Compound	Symmetry	Theory	Result
Ti₃AsN	Cmcm, No. 63	DFT (r2SCAN)	unit cell volume (Z = 4) 264.8 Å³
YAlF₆ (yttrium aluminum fluoride)	Fm3̄m, No. 225	DFT (PBEsol)	conventional cell volume 501.8 Å³; number of atoms in the cell 32; volume per atom 15.68 Å³
TiFeSi	Pnma	DFT (r2SCAN)	unit cell volume 160.7 Å³; number of formula units Z 4
LaScSe₃ (lanthanum scandium selenide)	P3m1, No. 156	DFT (PBE)	unit cell volume (Z = 1) 135.9 Å³
Sr₂LaRuO₆ (strontium lanthanum ruthenium oxide)	R3̄, No. 148	DFT (PBE)	cell volume (hexagonal axes) 452.8 Å³; number of formula units Z 3
CaAgCuCl₄ (calcium silver copper chloride)	Pnma, No. 62	DFT (r2SCAN)	unit cell volume 672.6 Å³; number of formula units Z 4; volume per atom 24.02 Å³
Ag₂P₂O₇	C2/m, No. 12	DFT (PBEsol)	conventional cell volume (Z = 2) 279.7 Å³
Pt5In6	P4/mmm	DFT (PBE)	cell volume V 214.2 Å³; number of formula units Z 1
YNi₄Zn intermetallic	F4̄3m, No. 216	DFT (r2SCAN)	unit-cell volume (24 atoms) 321.1 Å³
CsGaO₂ (cesium gallium oxide)	Pbca, No. 61	DFT (r2SCAN)	cell volume (Z = 16) 1138 Å³
Si₃₁Bi	I4̄3m, No. 217	hybrid DFT (HSE06)	unit-cell volume (Z = 2) 1313 Å³; volume per atom 20.52 Å³
ordered Mg₀.₂₅Hg₀.₇₅Se	I4̄2m, No. 121	r2SCAN+rVV10	unit cell volume 451.2 Å³; number of atoms in the cell 16